First-principles data

formula  symmetry  case  functional  remark  result
Nb3WO8  Pm-3m  +1.6% uniaxial strain along [111]  r2SCAN+SOC  -  density of states within about 0.4 eV of the Fermi level 1.079 states/eV per atom; energy relative to the unstrained cell 1.039 meV/atom; uniaxial stress, positive in tension 2.412 GPa
hexagonal Zr6MnSnPb  P-6, No. 174  -  LDA  -  density of states within about 0.4 eV of the Fermi level 1.003 states/eV per atom; energy of mixing from Zr6MnSn2 and Zr6MnPb2 in the P-62m structure -0.250 meV/atom
orthorhombic Sc4BiSe3  Pmmm, No. 47  neutral Sc-on-Bi antisite defect (Sc_Bi), calculated in a cell of 32 atoms  HSE06  -  density of states within about 0.4 eV of the Fermi level 0.480 states/eV per atom
triclinic Cr8AlIn  P-1, No. 2  -  PBEsol  not the ground state; doubtful: it relaxed to a cell whose proportions differ from the given one's by over 8%  density of states within about 0.4 eV of the Fermi level 0.719 states/eV per atom; shear modulus (Hill average) 108.2 GPa; Young's modulus (Hill average) 279.9 GPa; highest zone-centre vibration of the computed cell 370.1 cm⁻¹; energy of mixing from Cr4Al and Cr4In in the I4/m structure 14.39 meV/atom; Poisson's ratio (Hill average) 0.293
trigonal Cs2BiF6  P-3m1, No. 164  -  LDA  doubtful: the average over energy may be far from the value at the Fermi level itself, and can even change the other way  density of states within about 0.4 eV of the Fermi level 0.303 states/eV per atom
tetragonal Pd10InHgSe2  I4/mmm, No. 139  -  HSE06  -  density of states within about 0.4 eV of the Fermi level 0.231 states/eV per atom
tetragonal LaAgMgIn4  P4/mmm, No. 123  -  PBEsol+D3(BJ)  -  density of states within about 0.4 eV of the Fermi level 0.386 states/eV per atom; energy of mixing from LaAgIn5 and LaAgMg5 in the P4/mmm structure -47.06 meV/atom
monoclinic Hf3Zr2N4  C2/m, No. 12  -  HSE12  -  density of states within about 0.4 eV of the Fermi level 0.285 states/eV per atom